DFT results

HSE03 gives Ag2CuIn (P4/mmm) a volume of the unit cell of 69.34 Å³ and a number of formula units Z of 1.
DFT (PBEsol) gives tetragonal intermetallic YRuIn$_5$ (P4/mmm, #123) a volume of the unit cell of 156.1 Å³ and a number of formula units Z of 1.
DFT (r2SCAN) gives trigonal TiVB$_2$P (P3m1, #156) a volume of the unit cell (Z = 1) of 51.90 Å³ and a volume per atom of 10.38 Å³.
MACE-MPA-0 (machine-learned potential) predicts that TiNi4Ga3 (I4/mmm) has a volume of the unit cell (Z = 2) of 201.7 Å³.